Calculated properties

1. AlAu3Zn2 in Cmmm, orthorhombic: PET-OMAD-S (machine-learned potential) unit cell volume 186.1 Å³, number of formula units Z 2
2. CuGaLaNi in R3m, rhombohedral: MACE-MPA-0 (machine-learned potential) unit cell volume (hexagonal axes, Z = 3) 229.6 Å³, volume per atom 19.13 Å³
3. LaMg2Y2 in Cmcm, orthorhombic: r2SCAN unit cell volume (Z = 4) 605.0 Å³, volume per atom 30.25 Å³
4. STa2 in P4/nmm, tetragonal: rVV10 unit cell volume (6 atoms) 107.1 Å³
5. scheelite-type IKO4: revPBE+D3 unit cell volume 433.7 Å³, number of formula units Z 4
6. Mg8NbO18Ta3 in P3, trigonal: HSE06 unit cell volume 322.2 Å³, number of formula units Z 1, volume per atom 10.74 Å³
7. H6OsTh in R-3m, rhombohedral: r2SCAN unit cell volume (hexagonal axes) 208.1 Å³, number of atoms in the cell 24
8. Mg2Sc6N in Fm-3m: PET-MAD-S 1.6 (machine-learned potential) unit cell volume 753.8 Å³, number of formula units Z 4
9. MgZn5Se2Te4 in P3m1: r2SCAN unit cell volume (Z = 1) 328.5 Å³
10. cubic CaF2: r2SCAN unit cell volume 161.9 Å³, number of formula units Z 4
11. CdLiMg in Cmcm, orthorhombic: r2SCAN unit cell volume 233.0 Å³, number of atoms in the cell 12, volume per atom 19.42 Å³
12. CsCl-type CsBr in Pm-3m: vdW-DF-C09 unit cell volume (Z = 1) 71.98 Å³
13. Ca2MgO3 in P-3m1, trigonal: PBEsol unit cell volume (6 atoms) 72.96 Å³, volume per atom 12.16 Å³
14. Cu3Ir2 in C2/m, monoclinic: PBEsol unit cell volume (10 atoms) 127.2 Å³
15. SiSn in Fm-3m: PET-OMAD-S (machine-learned potential) unit cell volume 173.2 Å³, number of atoms in the cell 8, volume per atom 21.65 Å³
16. TiMnCoRh in F-43m: r2SCAN unit cell volume (16 atoms) 217.1 Å³
17. CsFrSe2 in P63/mmc, hexagonal: r2SCAN unit cell volume (8 atoms) 361.0 Å³
18. SbSc2 in P4/nmm, tetragonal: r2SCAN+rVV10 unit cell volume (6 atoms) 138.0 Å³
19. Fe2GeMnO6 in R3, rhombohedral: r2SCAN+U unit cell volume (hexagonal axes) 304.5 Å³, number of formula units Z 3
20. ScSe in P63/mmc, hexagonal: PET-OMAD-S (machine-learned potential) unit cell volume (Z = 2) 79.65 Å³
21. Cd4SrO5 in I4/m: AM05 unit cell volume 276.2 Å³, number of atoms in the cell 20
22. Co2Au2In3Sn in Pmm2: PET-OMat-S (machine-learned potential) unit cell volume 155.4 Å³, number of formula units Z 1
23. ordered AlP0.4As0.6 in R3m, rhombohedral: SevenNet-l3i5 (machine-learned potential) unit cell volume (hexagonal axes) 670.0 Å³, number of atoms in the cell 30
24. PbCdS2 in P4/mmm: PBEsol unit cell volume 90.90 Å³, number of atoms in the cell 4, volume per atom 22.72 Å³
25. V12GeAs3 in Fm-3: PET-OMat-S (machine-learned potential) unit cell volume 852.2 Å³, number of atoms in the cell 64
26. MnCoFe6Pt2Ni6 in Cm: PBEsol unit cell volume 368.4 Å³, number of formula units Z 2
27. C3Ge2Pb in P3m1, trigonal: rev-vdW-DF2 unit cell volume 86.72 Å³, number of atoms in the cell 6
28. BiCoTe in Pmn21, orthorhombic: BEEF-vdW unit cell volume (Z = 2) 139.1 Å³, volume per atom 23.18 Å³
29. Ge2Ti in P6222, hexagonal: r2SCAN+SOC unit cell volume 142.1 Å³, number of atoms in the cell 9
30. HgO in I4/mmm, tetragonal: LDA unit cell volume (Z = 2) 55.19 Å³
31. filled skutterudite Fe4LaSb12: PBEsol unit cell volume (Z = 2) 741.9 Å³, volume per atom 21.82 Å³
32. Na2Pb2Te3 in R-3m, rhombohedral: r2SCAN unit cell volume (hexagonal axes) 703.1 Å³, number of formula units Z 3, volume per atom 33.48 Å³